Simulation summary

r2SCAN meta-GGA run on Sr6PdZn in P-31c finished: zz component of the Sr electric-field-gradient tensor in its principal axis system = -4.87 ×10²¹ V/m², ηQ(Sr) = 0.39, size of the Sr NMR quadrupolar coupling CQ = 35.9 MHz, max. NQR freq. (Sr) = 5.91 MHz, zz component of the Pd electric-field-gradient tensor in its principal axis system = 0.30 ×10²¹ V/m², ηQ(Pd) = 0.00
r²SCAN+U run on CrSbO4 in I-4m2 finished: zz component of the Cr electric-field-gradient tensor in its principal axis system = -0.049 ×10²¹ V/m², ηQ(Cr) = 0.00, size of the Cr NMR quadrupolar coupling CQ = 0.177 MHz, max. NQR freq. (Cr) = 0.088 MHz, zz component of the Sb electric-field-gradient tensor in its principal axis system = -15.3 ×10²¹ V/m², ηQ(Sb) = 0.00
r2SCAN meta-GGA run on Ca2Pt7Si12 in P-3 finished: zz component of the Ca electric-field-gradient tensor in its principal axis system = -1.59 ×10²¹ V/m², ηQ(Ca) = 0.00, size of the Ca NMR quadrupolar coupling CQ = 1.57 MHz, max. NQR freq. (Ca) = 0.336 MHz
r²SCAN+rVV10 run on SrZn2Sb2 in P-3m1 finished: zz component of the Sr electric-field-gradient tensor in its principal axis system = -0.07 ×10²¹ V/m², ηQ(Sr) = 0.00, size of the Sr NMR quadrupolar coupling CQ = 0.486 MHz, max. NQR freq. (Sr) = 0.081 MHz, zz component of the Zn electric-field-gradient tensor in its principal axis system = 1.16 ×10²¹ V/m², ηQ(Zn) = 0.00
r2SCAN meta-GGA run on La3Mg3Co2 in C2/m finished: zz component of the Co electric-field-gradient tensor in its principal axis system = 5.94 ×10²¹ V/m², ηQ(Co) = 0.47, size of the Co NMR quadrupolar coupling CQ = 60.3 MHz, max. NQR freq. (Co) = 12.6 MHz
r2SCAN meta-GGA run on Ir5CuGa4 in P4/mmm finished: zz component of the Cu electric-field-gradient tensor in its principal axis system = 1.77 ×10²¹ V/m², ηQ(Cu) = 0.00, size of the Cu NMR quadrupolar coupling CQ = 9.41 MHz, max. NQR freq. (Cu) = 4.70 MHz
r2SCAN meta-GGA run on scheelite-type CaSeO4 finished: zz component of the O electric-field-gradient tensor in its principal axis system = 18.0 ×10²¹ V/m², ηQ(O) = 0.15, size of the O NMR quadrupolar coupling CQ = 11.2 MHz, max. NQR freq. (O) = 3.34 MHz
r²SCAN+rVV10 run on C10H12BrNO3 in P2_1 finished: zz component of the N electric-field-gradient tensor in its principal axis system = -8.45 ×10²¹ V/m², ηQ(N) = 0.10, size of the N NMR quadrupolar coupling CQ = 4.18 MHz, max. NQR freq. (N) = 3.24 MHz, zz component of the Br electric-field-gradient tensor in its principal axis system = 73.5 ×10²¹ V/m², ηQ(Br) = 0.11
r²SCAN+rVV10 run on CsSnI2Br perovskite in P4/mmm finished: zz component of the I electric-field-gradient tensor in its principal axis system = 36.4 ×10²¹ V/m², ηQ(I) = 0.05, size of the I NMR quadrupolar coupling CQ = 606 MHz, max. NQR freq. (I) = 182 MHz, zz component of the Br electric-field-gradient tensor in its principal axis system = 25.6 ×10²¹ V/m², ηQ(Br) = 0.00
r2SCAN meta-GGA run on Ca3RhGa3 in C2/m finished: zz component of the Rh electric-field-gradient tensor in its principal axis system = -3.03 ×10²¹ V/m², ηQ(Rh) = 0.15
r2SCAN meta-GGA run on ScCu2P2 in P-3m1 finished: zz component of the Sc electric-field-gradient tensor in its principal axis system = 0.17 ×10²¹ V/m², ηQ(Sc) = 0.00, size of the Sc NMR quadrupolar coupling CQ = 0.880 MHz, max. NQR freq. (Sc) = 0.189 MHz, zz component of the Cu electric-field-gradient tensor in its principal axis system = 1.06 ×10²¹ V/m², ηQ(Cu) = 0.00
r2SCAN meta-GGA run on Pd5Bi2Sb2 in C2/m finished: zz component of the Bi electric-field-gradient tensor in its principal axis system = -16.2 ×10²¹ V/m², ηQ(Bi) = 0.01, size of the Bi NMR quadrupolar coupling CQ = 166 MHz, max. NQR freq. (Bi) = 27.6 MHz, zz component of the Sb electric-field-gradient tensor in its principal axis system = -8.01 ×10²¹ V/m², ηQ(Sb) = 0.79
r2SCAN meta-GGA run on CaAc2HfO6 in P21/c finished: zz component of the Ca electric-field-gradient tensor in its principal axis system = 0.61 ×10²¹ V/m², ηQ(Ca) = 0.58, size of the Ca NMR quadrupolar coupling CQ = 0.606 MHz, max. NQR freq. (Ca) = 0.125 MHz, zz component of the Ac electric-field-gradient tensor in its principal axis system = -27.9 ×10²¹ V/m², ηQ(Ac) = 0.17
r²SCAN+rVV10 run on C18H17ClFNOS in P21 finished: zz component of the Cl electric-field-gradient tensor in its principal axis system = 35.8 ×10²¹ V/m², ηQ(Cl) = 0.11, size of the Cl NMR quadrupolar coupling CQ = 70.8 MHz, max. NQR freq. (Cl) = 35.5 MHz, zz component of the F electric-field-gradient tensor in its principal axis system = 27.8 ×10²¹ V/m², ηQ(F) = 0.17
r²SCAN+rVV10 run on RbHoSiSe4 in P2_1/m finished: zz component of the Rb electric-field-gradient tensor in its principal axis system = 2.47 ×10²¹ V/m², ηQ(Rb) = 0.00, size of the Rb NMR quadrupolar coupling CQ = 7.97 MHz, max. NQR freq. (Rb) = 3.98 MHz, zz component of the Si electric-field-gradient tensor in its principal axis system = -0.79 ×10²¹ V/m², ηQ(Si) = 0.73
r²SCAN+rVV10 run on TlCu2Br8 in P-1 finished: zz component of the Tl electric-field-gradient tensor in its principal axis system = 4.54 ×10²¹ V/m², ηQ(Tl) = 0.56
r2SCAN meta-GGA run on C15 Laves phase BaPt2 finished: zz component of the Ba electric-field-gradient tensor in its principal axis system = 0.00 ×10²¹ V/m²
r2SCAN meta-GGA run on Ag2Au3Zn2 in Immm finished: zz component of the Ag electric-field-gradient tensor in its principal axis system = -3.66 ×10²¹ V/m², zz component of the Zn electric-field-gradient tensor in its principal axis system = -4.38 ×10²¹ V/m², ηQ(Zn) = 0.38, size of the Zn NMR quadrupolar coupling CQ = 12.9 MHz, max. NQR freq. (Zn) = 3.77 MHz
r2SCAN meta-GGA run on Ti3NiC in Cmcm finished: zz component of the Ni electric-field-gradient tensor in its principal axis system = 3.98 ×10²¹ V/m², ηQ(Ni) = 0.99, size of the Ni NMR quadrupolar coupling CQ = 15.6 MHz, max. NQR freq. (Ni) = 8.96 MHz, zz component of the C electric-field-gradient tensor in its principal axis system = 0.41 ×10²¹ V/m², ηQ(C) = 0.17
r2SCAN meta-GGA run on La12Ni6Au in Im-3 finished: zz component of the La electric-field-gradient tensor in its principal axis system = -6.50 ×10²¹ V/m², ηQ(La) = 0.69, size of the La NMR quadrupolar coupling CQ = 32.4 MHz, max. NQR freq. (La) = 6.59 MHz, zz component of the Ni electric-field-gradient tensor in its principal axis system = 6.64 ×10²¹ V/m², ηQ(Ni) = 0.48
r²SCAN+rVV10 run on (O2)FeF6 in P-1 finished: zz component of the Fe electric-field-gradient tensor in its principal axis system = -2.31 ×10²¹ V/m², zz component of the O electric-field-gradient tensor in its principal axis system = -16.7 ×10²¹ V/m², ηQ(O) = 0.35, size of the O NMR quadrupolar coupling CQ = 10.4 MHz, max. NQR freq. (O) = 3.03 MHz
r2SCAN meta-GGA run on PtIn8O8 in Fm-3m finished: zz component of the Pt electric-field-gradient tensor in its principal axis system = 0.00 ×10²¹ V/m², zz component of the O electric-field-gradient tensor in its principal axis system = 3.93 ×10²¹ V/m², ηQ(O) = 0.00, size of the O NMR quadrupolar coupling CQ = 2.44 MHz, max. NQR freq. (O) = 0.731 MHz
r2SCAN meta-GGA run on SrCdZnO3 in P2_1/m finished: zz component of the Sr electric-field-gradient tensor in its principal axis system = -1.22 ×10²¹ V/m², ηQ(Sr) = 0.83, size of the Sr NMR quadrupolar coupling CQ = 9.03 MHz, max. NQR freq. (Sr) = 1.42 MHz, zz component of the Cd electric-field-gradient tensor in its principal axis system = -4.47 ×10²¹ V/m², ηQ(Cd) = 0.41
r2SCAN meta-GGA run on RaSrAmSbO6 in P-1 finished: zz component of the Ra electric-field-gradient tensor in its principal axis system = -8.90 ×10²¹ V/m², ηQ(Ra) = 0.92, zz component of the Sr electric-field-gradient tensor in its principal axis system = -5.13 ×10²¹ V/m², ηQ(Sr) = 0.41, size of the Sr NMR quadrupolar coupling CQ = 37.9 MHz, max. NQR freq. (Sr) = 6.22 MHz
r2SCAN meta-GGA run on LaGd2Mg3Ir3 in Amm2 finished: zz component of the La electric-field-gradient tensor in its principal axis system = -1.78 ×10²¹ V/m², size of the La NMR quadrupolar coupling CQ = 8.85 MHz, max. NQR freq. (La) = 1.89 MHz, zz component of the Gd electric-field-gradient tensor in its principal axis system = -5.08 ×10²¹ V/m², ηQ(Gd) = 0.85
r2SCAN meta-GGA run on BaSi(AsO4)2 in C2/m finished: zz component of the As electric-field-gradient tensor in its principal axis system = -6.08 ×10²¹ V/m², ηQ(As) = 0.06, size of the As NMR quadrupolar coupling CQ = 45.7 MHz, max. NQR freq. (As) = 22.9 MHz
r2SCAN meta-GGA run on Ta4NiB in P4/mcc finished: zz component of the Ta electric-field-gradient tensor in its principal axis system = 11.0 ×10²¹ V/m², ηQ(Ta) = 0.37, size of the Ta NMR quadrupolar coupling CQ = 846 MHz, max. NQR freq. (Ta) = 179 MHz, zz component of the Ni electric-field-gradient tensor in its principal axis system = 1.36 ×10²¹ V/m², ηQ(Ni) = 0.00
r²SCAN+rVV10 run on Rb2AgSnBr5 in Cmc2_1 finished: zz component of the Ag electric-field-gradient tensor in its principal axis system = 9.12 ×10²¹ V/m², ηQ(Ag) = 0.43, zz component of the Sn electric-field-gradient tensor in its principal axis system = 2.44 ×10²¹ V/m², ηQ(Sn) = 0.94
r2SCAN meta-GGA run on LaMgAu4Al2 in R-3m finished: zz component of the La electric-field-gradient tensor in its principal axis system = -0.28 ×10²¹ V/m², ηQ(La) = 0.00, size of the La NMR quadrupolar coupling CQ = 1.41 MHz, max. NQR freq. (La) = 0.302 MHz, zz component of the Mg electric-field-gradient tensor in its principal axis system = 0.56 ×10²¹ V/m², ηQ(Mg) = 0.00
r2SCAN meta-GGA run on La2Rh2Cu in C2/c finished: zz component of the La electric-field-gradient tensor in its principal axis system = 10.1 ×10²¹ V/m², ηQ(La) = 0.69, size of the La NMR quadrupolar coupling CQ = 50.3 MHz, max. NQR freq. (La) = 10.2 MHz, zz component of the Rh electric-field-gradient tensor in its principal axis system = 14.2 ×10²¹ V/m², ηQ(Rh) = 0.92
r2SCAN meta-GGA run on KBH4 in R-3m finished: zz component of the B electric-field-gradient tensor in its principal axis system = 0.021 ×10²¹ V/m², ηQ(B) = 0.00, size of the B NMR quadrupolar coupling CQ = 0.021 MHz, max. NQR freq. (B) = 0.010 MHz
r²SCAN+U run on K3ZnNi2F9 in P4/mmm finished: zz component of the Zn electric-field-gradient tensor in its principal axis system = 0.82 ×10²¹ V/m², ηQ(Zn) = 0.00, size of the Zn NMR quadrupolar coupling CQ = 2.43 MHz, max. NQR freq. (Zn) = 0.728 MHz, zz component of the Ni electric-field-gradient tensor in its principal axis system = -0.40 ×10²¹ V/m², ηQ(Ni) = 0.00